TaWMo (space group Fmm2)
functional: PBE
volume of the unit cell (12 atoms): 199.6 Å³